Calculated properties

Calculations on InSiTe3 (P-31m, trigonal) (ε_biax = +2.4% in the (0001) plane) with HSE06+D3 yield a lattice strain perpendicular to the (0001) planes of -1.476 %.